Simulation summary

| compound | space group | theory | result |
|---|---|---|---|
| KScTi2O6 | P4/mmm | MACE-MPA-0+D3(BJ) (machine-learned potential) | volume of the conventional unit cell 113.5 Å³; number of formula units Z 1; volume per atom 11.35 Å³ |
| PdS6Ta2 | C2/m | vdW-DF3-opt2 | unit cell volume 345.2 Å³; number of atoms in the cell 18 |
| FeSi-type AlPt | - | r2SCAN | unit cell volume (Z = 4) 116.0 Å³ |
| AsInPt5 | P4/mmm | PBEsol | unit cell volume (Z = 1) 113.2 Å³ |
| Fe2O9Se3 | P63/m | r2SCAN0 | conventional cell volume 395.4 Å³; number of atoms in the cell 28; volume per atom 14.12 Å³ |
| Cl4Hg3In4 | Amm2 | r2SCAN+rVV10 | conventional cell volume (22 atoms) 613.4 Å³; volume per atom 27.88 Å³ |
| Ag2Cu2MgSr | P-3m1 | r2SCAN+SOC | conventional cell volume (Z = 1) 123.6 Å³ |
| Lu2RhIr | P4/mmm | r2SCAN | conventional cell volume (Z = 1) 74.12 Å³ |
| O3W | P63cm | HSE06 | unit cell volume (24 atoms) 360.2 Å³ |
| α-Ga2MnS4 | - | r2SCAN | unit-cell volume (84 atoms) 1762 Å³ |
| zinc-blende BP | F-43m | revPBE+D3 | unit cell volume 93.12 Å³; number of formula units Z 4 |
| CHf2O5Zr4 | P3m1 | SevenNet-0 (machine-learned potential) | unit cell volume 149.1 Å³; number of atoms in the cell 12 |
| CaCdCu4O6 | Pmm2 | SevenNet-l3i5 (machine-learned potential) | unit cell volume 151.4 Å³; number of atoms in the cell 12; volume per atom 12.62 Å³ |
| Cd4SSeTe2 | Pmm2 | PBE | conventional cell volume 203.6 Å³; number of formula units Z 1 |
| InPd2Pt6 | Imm2 | HISS | unit-cell volume (18 atoms) 275.7 Å³; volume per atom 15.32 Å³ |
| beta-BeO | - | Tersoff (force field) | cell volume 63.47 Å³; number of atoms in the cell 8 |